compound, space group, theory, result
ScAgSe2, P-3m1, DFT-r2SCAN, volume of the unit cell 87.25 Å³; number of atoms in the cell 4; volume per atom 21.81 Å³
At4CsFr3, Im-3m, r²SCAN+D3(BJ)-ATM, unit-cell volume (Z = 2) 848.8 Å³